Computed values

## Gd2Sn2O7 (Fd-3m), ion: Cu, by: interstitial, directions: 1
r2SCAN (on a learned potential's structures, which DFT didn't relax again where its forces were small, with any size correction from that potential's own relaxations) results
migration barrier for interstitial Cu along the easiest path: 1.507 eV

## Fe7Co (Immm)
r2SCAN results
elastic constant (C11): 249 GPa
elastic constant (C12): 146 GPa
elastic constant (C13): 154 GPa
elastic constant (C22): 295 GPa
elastic constant (C23): 93.6 GPa
elastic constant (C33): 295 GPa